Simulation summary

compound; space group; theory; remark; net moment [μB per formula unit]
Sr2RuO5; P2_12_12_1; r2SCAN; -; 0.00
Mn7As2P2; Amm2; r2SCAN; another spin order may be lower; 19.99
Bi8Te3; R-3m; HSE06+D3; -; 0.00
VNiRh; Imm2; r2SCAN; -; 0.00
ScVAsPO8; Cm; TASK; another spin order may be lower; 2.00
BaICl; Pnma; r2SCAN+rVV10; -; 0.00
Sr8CrSn7O24; P-1; r2SCANh; the magnetic order is undecided; 2.0
Bi2Ge2TeSe4; P-3m1; r2SCAN+rVV10; -; 0.00
CdCu4O5; Cm; PBEsol; another spin order may be lower; 0.77
lithium niobate-type FeTiO3; -; PBEsol; -; 0.00
Zr2TiMo3; R-3m; PBE; -; 0.00
K2PuTa2O7; I4/mmm; r2SCAN; -; 0.00
cubic perovskite BaIrO3; -; r2SCAN+rVV10; in its own antiferromagnetic order; 0.00
Ca2CuO3; Immm; vdW-DF2; in its own antiferromagnetic order; 0.00
AgZn14Hf13O42; P1; HSE06; the magnetic order is undecided; 1.00
tetragonal CsO2; -; SCAN; -; 1.00
KZr2Te4; R-3m; r2SCAN+rVV10; -; 0.00
Ba4Ru2WO12; R3m; r2SCAN; -; 0.00
WHfTi2O8; P2; r2SCAN; another spin order may be lower; 1.78
Zr5W; P-6m2; r2SCAN+rVV10; -; 0.00
Ra2CuMn(P2O7)2; P1; r2SCAN+U; -; 0.00
MoMn; Cmmm; PBE; another spin order may be lower; 1.30
Cu2ZrSiO6; R3; PBEsol; "doubtful; another spin order may be lower"; 2.0
Hg5Cd31Te28Se8; P-4m2; r2SCAN+rVV10; -; 0.00